Computed values

Q: What does DFT (PBEsol) give for orthorhombic YFeSi2 (Cmcm, #63)?
A: The unit cell volume (Z = 4) is 255.2 Å³.

Task: estimate the EAM (force field) result for cubic WNi2Cu (Fm-3m, #225).
Answer: cell volume (16 atoms) 203.3 Å³ and volume per atom 12.70 Å³

Task: estimate the DFT (r2SCAN) result for SrAuIn (Pnma).
Answer: cell volume (12 atoms) 315.6 Å³

Q: What does PET-MAD-S 1.6 (machine-learned potential) give for trigonal TiTaNb2N4 (P3m1, #156)?
A: The cell volume V (8 atoms) is 82.89 Å³ and the volume per atom is 10.36 Å³.

Task: estimate the SevenNet-0 (machine-learned potential) result for tetragonal Ba2SrMgO (P4/mmm, #123).
Answer: volume of the unit cell 169.1 Å³, number of atoms in the cell 5 and volume per atom 33.83 Å³

Q: What does DFT (PBEsol) give for rhombohedral AsGaCl6 (R-3, #148)?
A: The unit cell volume (hexagonal axes) is 531.7 Å³ and the number of atoms in the cell is 24.

Task: estimate the hybrid DFT (HSE06) result for Cs2Li2HfS4 (C222).
Answer: conventional cell volume 526.3 Å³ and number of formula units Z 2

Task: estimate the DFT (PBEsol) result for orthorhombic Sc3Fe2Si3 (Cmcm, #63).
Answer: unit cell volume 489.0 Å³ and number of atoms in the cell 32

Q: What does r2SCAN+rVV10 give for Cd2Hg3S3Se2 (Imm2)?
A: The unit cell volume is 533.6 Å³, the number of formula units Z is 2 and the volume per atom is 26.68 Å³.

Task: estimate the DFT (r2SCAN) result for Ba4Ca5Se3Te6 (C2).
Answer: volume of the conventional unit cell (Z = 2) 1271 Å³ and volume per atom 35.31 Å³

Q: What does DFT (PBEsol) give for V2Au3Zn (P4/mmm) (remark: not the ground state; doubtful)?
A: The unit cell volume is 90.53 Å³ and the number of atoms in the cell is 6.

Task: estimate the optB86b-vdW result for orthorhombic Ca2ScC3 (Immm, #71).
Answer: unit-cell volume (Z = 2) 196.2 Å³

Q: What does DFT (r2SCAN) give for tetragonal La2RhZnC (P4/mmm, #123)?
A: The cell volume (Z = 1) is 111.2 Å³.

Task: estimate the CHGNet 0.3.0 (machine-learned potential) result for rhombohedral Sr3TeO6 (R-3, #148).
Answer: unit cell volume (hexagonal axes) 465.4 Å³ and number of formula units Z 3

Task: estimate the HSE06+D3 result for MgBe2N2 (R-3m).
Answer: unit-cell volume (hexagonal axes, 15 atoms) 132.3 Å³

Task: estimate the AM05 result for trigonal La5ScO9 (P3m1, #156).
Answer: unit cell volume 230.0 Å³ and number of formula units Z 1

Q: What does MACE-MPA-0 (machine-learned potential) give for tetragonal KCaBi (P4/nmm, #129)?
A: The volume of the unit cell (Z = 2) is 238.6 Å³ and the volume per atom is 39.77 Å³.

Task: estimate the r2SCAN+U result for orthorhombic NiPt3O4 (Fmmm, #69).
Answer: cell volume V 395.2 Å³, number of atoms in the cell 32 and volume per atom 12.35 Å³

Task: estimate the DFT-LDA result for fluorite-type BaF2.
Answer: volume of the unit cell 224.3 Å³ and number of atoms in the cell 12

Q: What does DFT (PBEsol) give for tetragonal ScZrSi (P4/nmm, #129)?
A: The unit cell volume (Z = 2) is 118.8 Å³.

Q: What does DFT (r2SCAN) give for Mg7Si8O22F2 (Pnnm)?
A: The volume of the unit cell is 885.3 Å³, the number of formula units Z is 2 and the volume per atom is 11.35 Å³.

Task: estimate the DFT (PBE) result for PrOs2B2 (Fddd).
Answer: conventional cell volume 614.4 Å³ and number of formula units Z 8

Q: What does DFT (PBE) give for Na4PNF2 (P3m1)?
A: The unit cell volume is 135.7 Å³ and the number of formula units Z is 1.

Task: estimate the r2SCAN+rVV10 result for tetragonal KLaTe2 (I4/mcm, #140).
Answer: unit cell volume (16 atoms) 571.0 Å³

Q: What does DFT (PBEsol) give for cubic Bi4Ti3O12 (I-43d, #220)?
A: The cell volume (Z = 4) is 1233 Å³.

Task: estimate the WC result for tetragonal PbTiO3 (P4mm, #99).
Answer: unit-cell volume 63.04 Å³ and number of atoms in the cell 5

Q: What does DFT (PBEsol) give for orthorhombic AgCuMn2P2 (Pmm2, #25)?
A: The cell volume (Z = 1) is 79.31 Å³.

Task: estimate the revPBE result for cubic Fe2Ni (Fm-3m, #225).
Answer: unit cell volume (12 atoms) 172.4 Å³ and volume per atom 14.36 Å³

Q: What does DFT (PBE) give for cubic CeMgF6 (Fm-3m, #225)?
A: The conventional cell volume is 589.1 Å³ and the number of atoms in the cell is 32.

Task: estimate the DFT (r2SCAN) result for hexagonal Sc3GeN2 (P63/mmc, #194).
Answer: unit cell volume (Z = 2) 167.8 Å³ and volume per atom 13.98 Å³

Q: What does PET-OMat-S (machine-learned potential) give for cubic CaAg3 (Pm-3m, #221)?
A: The unit cell volume (4 atoms) is 85.53 Å³.

Task: estimate the PET-OMat-S (machine-learned potential) result for Heusler Ni2MnSb (Fm-3m).
Answer: unit cell volume (Z = 4) 221.6 Å³